When AuAsS (Pca21) is calculated with r2SCAN+rVV10, the density-of-states mass m_d* for holes is 1.3 mₑ, the effective DOS N_v (T = 300 K) is 3.8e+19 cm⁻³ and the ΔE(VB1–VB2) is 0.46 eV.

When SnSiS3 (P21/c) is calculated with r2SCAN+rVV10, the density-of-states mass m_d* for holes is 1.7 mₑ, the effective DOS N_v (T = 300 K) is 5.6e+19 cm⁻³ and the ΔE(VB1–VB2) is 0.02 eV.

When C6H5Cl2NaO4S (P21/c) is calculated with r2SCAN+rVV10, the density-of-states mass m_d* for holes is 9.0 mₑ, the effective DOS N_v (T = 300 K) is 6.8e+20 cm⁻³ and the ΔE(VB1–VB2) is 0.00 eV.